1. CoMn2Si (space group I4/mmm): DFT (r2SCAN) plasma frequency 3.05 eV, rms band velocity at the Fermi level 3.64 ×10⁵ m/s, product of electrical resistivity ρ and carrier mean free path λ 20.2 ×10⁻¹⁶ Ω m², lowest plasma frequency ωp 2.76 eV, maximum plasma frequency 3.18 eV, electrical resistivity times electron mean free path (ρ·λ) for transport along the best axis 18.7 ×10⁻¹⁶ Ω m²